First-principles data

- (010) Cd1 Te3 Zn2 surface (space group Cc): band alignment in G0W0 (on r2SCAN's bands) surface G₀W₀ ionisation potential (IP) 6.19 eV, G0W0 electron affinity of the most stable surface 3.97 eV